Calculated properties

Task: estimate the r2SCAN result for NpFeRbN$_{3}$ in No. 2.
Answer: modulus of the Fe atomic spin moment with SO coupling 2.75 μB and modulus of the Np atomic spin moment with SO coupling 1.47 μB

Q: What does r2SCAN give for Ir$_{2}$Ba$_{3}$O$_{9}$ in No. 167?
A: The modulus of the Ir atomic spin moment with SO coupling is 0.90 μB.

Q: What does r2SCAN give for Pd$_{2}$CoTa in No. 38?
A: The modulus of the Co atomic spin moment with SO coupling is 1.49 μB.

Q: What does r2SCAN give for PuBa$_{2}$TlO$_{6}$ in No. 12?
A: The modulus of the Pu atomic spin moment with SO coupling is 1.11 μB.

Task: estimate the r2SCAN result for V$_{2}$NpRbO$_{8}$ in No. 12.
Answer: modulus of the Np atomic spin moment with SO coupling 1.64 μB and total spin mag. moment incl. SO coupling 1.88 μB per formula unit

Task: estimate the r2SCAN+rVV10 result for PuMnRbSe$_{3}$ in No. 11.
Answer: modulus of the Mn atomic spin moment with SO coupling 4.08 μB and modulus of the Pu atomic spin moment with SO coupling 4.57 μB

Q: What does r2SCAN+U give for PuFeSrO$_{6}$ in No. 163?
A: The modulus of the Fe atomic spin moment with SO coupling is 3.96 μB, the modulus of the Pu atomic spin moment with SO coupling is 1.17 μB and the total spin mag. moment incl. SO coupling is 5.95 μB per formula unit.

Q: What does r2SCAN give for Np2BrF6 in C2/m?
A: The modulus of the Np atomic spin moment with SO coupling is 2.90 μB and the total spin mag. moment incl. SO coupling is 6.74 μB per formula unit.

Task: estimate the r2SCAN+rVV10 result for UK$_{2}$RbS$_{4}$ in No. 10.
Answer: modulus of the U atomic spin moment with SO coupling 1.06 μB

Task: estimate the r2SCAN+U result for NiZnBi$_{2}$O$_{6}$ in No. 14.
Answer: modulus of the Ni atomic spin moment with SO coupling 1.66 μB

Q: What does r2SCAN+rVV10 give for BiUSb in No. 129?
A: The modulus of the U atomic spin moment with SO coupling is 2.21 μB.

Task: estimate the r2SCAN result for Np$_{2}$AsH$_{2}$S in No. 164.
Answer: modulus of the Np atomic spin moment with SO coupling 2.83 μB

Q: What does r2SCAN give for PuAcPO$_{2}$ in No. 63?
A: The modulus of the Pu atomic spin moment with SO coupling is 3.31 μB.

Q: What does r2SCAN+rVV10 give for PdRbI$_{2}$Br$_{6}$ in No. 1?
A: The modulus of the Pd atomic spin moment with SO coupling is 0.41 μB.

Q: What does r2SCAN give for BiPdTi in No. 139?
A: The modulus of the Ti atomic spin moment with SO coupling is 0.83 μB and the total spin mag. moment incl. SO coupling is 1.09 μB per formula unit.

Task: estimate the r2SCAN result for Co3RhPt4 in Pmma.
Answer: modulus of the Co atomic spin moment with SO coupling 2.24 μB, modulus of the Rh atomic spin moment with SO coupling 0.80 μB, modulus of the Pt atomic spin moment with SO coupling 0.37 μB and total spin mag. moment incl. SO coupling 8.55 μB per formula unit

Task: estimate the r2SCAN result for AlAuNb in No. 194.
Answer: modulus of the Nb atomic spin moment with SO coupling 0.18 μB

Q: What does r2SCAN+U give for HgZnNi2F8 in Cmmm?
A: The modulus of the Ni atomic spin moment with SO coupling is 1.75 μB.

Task: estimate the r2SCAN result for AuMn$_{2}$Se$_{4}$ in No. 12.
Answer: modulus of the Mn atomic spin moment with SO coupling 3.62 μB, modulus of the Se atomic spin moment with SO coupling 0.12 μB and total spin mag. moment incl. SO coupling 7.01 μB per formula unit

Q: What does r2SCAN give for Co$_{3}$La$_{3}$Sb in No. 11?
A: The modulus of the La atomic spin moment with SO coupling is 0.16 μB and the modulus of the Co atomic spin moment with SO coupling is 1.72 μB.

Task: estimate the r2SCAN+rVV10 result for NpO2(SeO3) in P21/m.
Answer: modulus of the Np atomic spin moment with SO coupling 0.72 μB

Task: estimate the r2SCAN result for CuTlF$_{3}$ in No. 140.
Answer: modulus of the Cu atomic spin moment with SO coupling 0.72 μB

Task: estimate the r2SCAN+rVV10 result for ThMnNa$_{2}$Se$_{4}$ in No. 10.
Answer: modulus of the Mn atomic spin moment with SO coupling 4.49 μB

Q: What does r2SCAN give for PtCrPaO6 in P-31c?
A: The modulus of the Cr atomic spin moment with SO coupling is 2.41 μB.

Task: estimate the r2SCAN+rVV10 result for PuIn$_{2}$YSe$_{4}$ in No. 10.
Answer: modulus of the Pu atomic spin moment with SO coupling 4.66 μB

Q: What does r2SCAN give for IrRh$_{2}$Ni$_{2}$ in No. 166?
A: The modulus of the Ni atomic spin moment with SO coupling is 0.92 μB and the modulus of the Rh atomic spin moment with SO coupling is 0.31 μB.

Task: estimate the r2SCAN result for Al$_{3}$AuNiCoZr$_{3}$ in No. 174.
Answer: modulus of the Co atomic spin moment with SO coupling 0.69 μB

Q: What does r2SCAN give for TcPaO$_{5}$ in No. 15?
A: The modulus of the Tc atomic spin moment with SO coupling is 1.09 μB and the total spin mag. moment incl. SO coupling is 1.99 μB per formula unit.

Task: estimate the r2SCAN result for PtPdNi$_{14}$ in No. 38.
Answer: modulus of the Pd atomic spin moment with SO coupling 0.26 μB, modulus of the Pt atomic spin moment with SO coupling 0.30 μB and total spin mag. moment incl. SO coupling 11.19 μB per formula unit

Q: What does r2SCAN give for Pt$_{3}$Co$_{3}$Zr$_{2}$ in No. 47?
A: The modulus of the Zr atomic spin moment with SO coupling is 0.24 μB and the total spin mag. moment incl. SO coupling is 2.76 μB per formula unit.

Q: What does r2SCAN give for CoInPaS3 in Cmcm?
A: The modulus of the Co atomic spin moment with SO coupling is 1.67 μB, the modulus of the Pa atomic spin moment with SO coupling is 0.48 μB and the total spin mag. moment incl. SO coupling is 1.02 μB per formula unit.

Task: estimate the r2SCAN+U+rVV10 result for Mn$_{2}$SrCsI$_{8}$ in No. 147.
Answer: modulus of the Mn atomic spin moment with SO coupling 4.43 μB and total spin mag. moment incl. SO coupling 9.09 μB per formula unit